DFT results

[r2SCAN+rVV10] Hg5O2F5 in C2/m: spin polarisation of the current, negative for the minority spin = 0.00 %, root-mean-square Fermi velocity = 7.37 10⁵ m/s, lowest plasma frequency of any direction = 2.68 eV, resistivity times mean free path = 42.3 10⁻¹⁶ Ω m², resistivity times mean free path, along the best axis = 38.5 10⁻¹⁶ Ω m², resistivity times mean free path, along the worst axis = 48.3 10⁻¹⁶ Ω m²
[r²SCAN] hexagonal Ti3Pb intermetallic in No. 194: spin polarisation of the current, negative for the minority spin = 0.00 %, lowest plasma frequency of any direction = 1.92 eV, highest plasma frequency of any direction = 2.69 eV, resistivity times mean free path = 23.6 10⁻¹⁶ Ω m², resistivity times mean free path, along the best axis = 16.6 10⁻¹⁶ Ω m², resistivity times mean free path, along the worst axis = 29.8 10⁻¹⁶ Ω m²
[r2SCAN+rVV10] monoclinic lithium lanthanum titanium oxide LiLa3Ti4O12 in No. 8: spin polarisation of the current, negative for the minority spin = 0.00 %, root-mean-square Fermi velocity = 2.69 10⁵ m/s, lowest plasma frequency of any direction = 0.59 eV, resistivity times mean free path = 36.0 10⁻¹⁶ Ω m², resistivity times mean free path, along the best axis = 24.7 10⁻¹⁶ Ω m², resistivity times mean free path, along the worst axis = 223.4 10⁻¹⁶ Ω m²